DFT results

When LiCu₃ZrS₄ (P-43m, No. 215) is calculated with DFT-r2SCAN, the net moment is 0.00 μB per formula unit.
When Ni₂Pd₂Cu (Cmcm, No. 63) is calculated with DFT-PBEsol (remark: another spin order may be lower), the net moment is 1.76 μB per formula unit.